First-principles data

Ta4Nb3W (P4/mmm) / PET-MAD-S 1.6 (machine-learned potential) / bulk modulus: 133 GPa
Ag5PTe2S4 (Amm2, No. 38) / r²SCAN / states at the Fermi level per eV per atom of its element (Ag 4d): 0.020 / states at the Fermi level per eV per atom of its element (P 3p): 0.002 / states at the Fermi level per eV per atom of its element (Te 5s): 0.003 / states at the Fermi level per eV per atom of its element (Te 5p): 0.17 / states at the Fermi level per eV per atom of its element (S 3p): 0.017
C13H9FN4O4 (P-1, No. 2) / r2SCAN+rVV10 / energy above hull: 477 meV/atom / cohesive energy: 5.02 eV/atom / density: 1.68 g/cm³
Pd2PtNi9 (P4/mmm) / EAM (force field) / bulk modulus: 179 GPa
Zr3P(211) surface (P42/n, No. 86) / r²SCAN / surface energy: 1.87 J/m2
Mn2RhAu6 (C2/m, No. 12) / r²SCAN / elastic constant (C44): 61.7 GPa / elastic constant (C55): 36.9 GPa / elastic constant (C66): 64.4 GPa / elastic constant (C15): -4.6 GPa / elastic constant (C25): 6.0 GPa / elastic constant (C35): -2.2 GPa
Ca2As3 (P2/c, No. 13) / r2SCAN shifted to the HSE06 gap / refractive index at 589 nm (at 28° from a): 3.49 / refractive index at 589 nm (along b): 3.82 / refractive index at 589 nm (at 12° from c): 4.06
Rb2NaTiOF5 (I4mm, No. 107) / SevenNet-l3i5+D3(BJ) (machine-learned potential) / volume: 15.6 Å³/atom
Sn2Ge2STe3 (R3m) / SevenNet-0 (machine-learned potential) / elastic constant C44: 9.11 GPa / Poisson's ratio (Hill average): 0.314 / longitudinal speed of sound in a polycrystal: 2.770 km/s / transverse speed of sound in a polycrystal: 1.444 km/s / elastic Debye temperature: 156.0 K
sapphire (Al2O3), nearest-neighbor Cl_O–O_i pair / HSE06 (remark: shallow levels aren't counted) / lowest stable charge: -1 e
MnCo6Al5 (Cmmm), (001) surface, ending in MnAl2 over 3 Co and, on the other side, ending in 3 Co over 3 Al / r²SCAN / mean surface energy: 2.47 J/m² / mean tensile surface stress averaged over directions: 3.0 N/m
W4Nb3Mo (Cm) / SevenNet-l3i5 (machine-learned potential) / shear modulus (Hill average): 60.01 GPa / Young's modulus (Hill average): 166.4 GPa / highest zone-centre vibration of the computed cell: 223.5 cm⁻¹ / energy of mixing from WMo and WNb in the P21/m structure: -8.079 meV/atom / Poisson's ratio (Hill average): 0.386 / longitudinal speed of sound in a polycrystal: 4.859 km/s
TaNiS5(041) surface (Cmcm, No. 63), S termination above a half layer of Ni and S / r2SCAN+rVV10 / tensile surface stress averaged over directions: -0.4 N/m
tetragonal CaTiO3 perovskite / HSE06 / electronic permittivity: 5.05 / refractive index: 2.25 / birefringence: 0.012 / reflectance below the gap: 0.148 / electronic polarisability: 7.67 Å³ per formula unit; vs experiment: CaTiO3 (Pnma): electronic permittivity = 6 (from n squared); CaTiO3 (perovskite, Pnma): refractive index = 2.38 (at 589 nm, mean index), size of the birefringence = 0.017 (at 589 nm)
La2IrAu3Al4 (P-4m2, No. 115) / r²SCAN / unscreened plasma energy of free electrons: 4.08 eV / least unscreened plasma energy over polarisations: 2.30 eV / lowest plasmon: 13.06 eV / plasmonic quality −ε1/ε2 at 633 nm: 0.23 / sunlight absorbed by an opaque piece: 39 % / daylight through a 10 nm film: 30 %
Li6UO6 (R-3m, No. 166), (0001)-plane biaxial strain: +3% / PBEsol / energy relative to the unstrained cell: 11.21 meV/atom / mean in-plane stress, positive in tension: 5.051 GPa